DFT-PBEsol run on MoHfCN [P-6] finished: volume of the unit cell (12 atoms) = 139.8 Å³
PET-MAD-S 1.6 (machine-learned potential) run on Ru5MoSi4 [P4/mmm] finished: unit cell volume (Z = 1) = 127.9 Å³
DFT-r2SCAN run on MgLiNaSe2 [P3m1] finished: unit-cell volume (Z = 1) = 110.9 Å³, volume per atom = 22.18 Å³
DFT-r2SCAN run on Au3AgO6 [P1] finished: unit cell volume = 131.2 Å³, number of atoms in the cell = 10